Computed values

crystal & space group & case & functional & workfunction [eV] \\
\hline
intermetallic SrAuIn4 (010) & Cmcm & - & r²SCAN & 4.04 \\
hafnium tantalum silicide HfTaSi & Fmmm & (001) face & r²SCAN & 4.58 \\